Calculated properties

## cobalt monoboride (space group P-6m2), in the RuB lattice
DFT-PBEsol results
lowest optical phonon at the zone centre (negative if imaginary): 341.1 cm⁻¹

## Zr2GeC (space group R3m), in the Ti2GeC lattice
DFT-r2SCAN results
lowest optical phonon at the zone centre (negative if imaginary): 159.4 cm⁻¹

## In2Al5Sb4As3 (space group R3m), 2 GPa
DFT-r2SCAN results
lowest optical phonon at the zone centre (negative if imaginary): 27.66 cm⁻¹

## Li2AgSbS4 (space group I-42m)
DFT-PBEsol results
lowest optical phonon at the zone centre (negative if imaginary): 50.04 cm⁻¹
mean electronic relative permittivity: 6.607
long-wavelength refractive index (mean over directions): 2.571

## TlInCd2F4Cl2 (space group I4mm)
DFT-r2SCAN results
lowest optical phonon at the zone centre (negative if imaginary): 43.40 cm⁻¹
mean electronic relative permittivity: 3.454
long-wavelength refractive index (mean over directions): 1.858

## CoSc2 (space group I4/mcm)
DFT-r2SCAN results
lowest optical phonon at the zone centre (negative if imaginary): 102.9 cm⁻¹

## SnCdS2 (space group P3m1)
DFT-HSE06 results
lowest optical phonon at the zone centre (negative if imaginary): 44.23 cm⁻¹

## MnP-type palladium monosilicide (space group Pnma), (001) in-plane biaxial strain of -1%
PET-OMAD-S (machine-learned potential) results
lowest optical phonon at the zone centre (negative if imaginary): 96.53 cm⁻¹

## Nb5Hf (space group C2/m), -1.5% uniaxial strain along [100]
PET-OMat-S (machine-learned potential) results
lowest optical phonon at the zone centre (negative if imaginary): 94.51 cm⁻¹

## Cd3STe2 (space group Imm2), -2% biaxial strain in the (001) plane
Stillinger-Weber (force field) results
lowest optical phonon at the zone centre (negative if imaginary): 68.17 cm⁻¹

## antifluorite magnesium silicide, (111) in-plane biaxial strain of +1%
DFT-PBEsol results
lowest optical phonon at the zone centre (negative if imaginary): 254.5 cm⁻¹

## BaTaP2 (space group R-3m)
PET-OMat-S (machine-learned potential) results
lowest optical phonon at the zone centre (negative if imaginary): 73.12 cm⁻¹

## Li2BeSnS4 (space group I-4), on the lattice of Li2BeSnSe4
DFT-r2SCAN results
lowest optical phonon at the zone centre (negative if imaginary): 130.1 cm⁻¹
mean electronic relative permittivity: 4.488
long-wavelength refractive index (mean over directions): 2.119
birefringence (extraordinary less ordinary index): 0.111

## TaNi2Cu (space group P4/mmm)
DFT-PBEsol results
lowest optical phonon at the zone centre (negative if imaginary): 123.6 cm⁻¹

## Li2GeSe3 (space group Imm2)
DFT-PBEsol results
lowest optical phonon at the zone centre (negative if imaginary): 38.85 cm⁻¹

## epsilon-Ag3Sn (space group Pmmn), +1.5% [010] uniaxial strain, lateral dimensions fixed
PET-MAD-S 1.6 (machine-learned potential) results
lowest optical phonon at the zone centre (negative if imaginary): 55.01 cm⁻¹

## AlB3P2Sb2 (space group Cmm2), 6 GPa
DFT-PBEsol results
lowest optical phonon at the zone centre (negative if imaginary): 90.29 cm⁻¹

## CdAlSbSe (space group R3m), (0001) in-plane biaxial strain of -3%
CAM-B3LYP results
lowest optical phonon at the zone centre (negative if imaginary): 50.75 cm⁻¹

## BaMgBiH (space group P4/nmm)
DFT-HSE06 results
lowest optical phonon at the zone centre (negative if imaginary): 54.86 cm⁻¹

## TiZn2Sn (space group P4/mmm)
DFT (LDA) results
lowest optical phonon at the zone centre (negative if imaginary): 121.0 cm⁻¹

## Cd3ZnS3Te (space group Pm), (010) in-plane biaxial strain of -1%
DFT-PBEsol results
lowest optical phonon at the zone centre (negative if imaginary): 39.26 cm⁻¹

## Ag2CuSbTe4 (space group I-42m)
DFT-r2SCAN results
lowest optical phonon at the zone centre (negative if imaginary): 36.89 cm⁻¹

## Ga3AlN2P2 (space group Cm)
PET-OMAD-S (machine-learned potential) results
lowest optical phonon at the zone centre (negative if imaginary): 77.64 cm⁻¹

## H (space group I4/mmm), at 3 GPa
HSE06+D3 results
lowest optical phonon at the zone centre (negative if imaginary): 280.2 cm⁻¹